1. SrCaO₄ (No. 12): TASK (remark: doubtful) directional harmonic mean hole mass ⟨1/mh*⟩⁻¹ 1.543 m₀
2. C11H13ClN2O (P-1): HSE06+D3 (remark: doubtful) directional harmonic mean hole mass ⟨1/mh*⟩⁻¹ 5.783 m₀
3. Sr₂ZnO₂I₂ (No. 12): r²SCAN directional harmonic mean hole mass ⟨1/mh*⟩⁻¹ 1.092 m₀
4. Sc3GaAlN5 (I4mm): mTASK directional harmonic mean hole mass ⟨1/mh*⟩⁻¹ 0.348 m₀
5. CsTlGeCl5Br (Imm2): rev-vdW-DF2 (remark: doubtful) directional harmonic mean hole mass ⟨1/mh*⟩⁻¹ 1.242 m₀
6. C₁₆H₂₈N₂O₂Hg (No. 5): rVV10 directional harmonic mean hole mass ⟨1/mh*⟩⁻¹ 5.089 m₀
7. Ga₂Al₂Te₃S₃ (No. 8): LDA directional harmonic mean hole mass ⟨1/mh*⟩⁻¹ 0.483 m₀, ΔE_mix vs. Cmc21 GaAlS₃ and Cmc21 GaAlTe₃ 46.15 meV/atom
8. Pb₅HgS₆ (No. 164): r²SCAN directional harmonic mean hole mass ⟨1/mh*⟩⁻¹ 0.287 m₀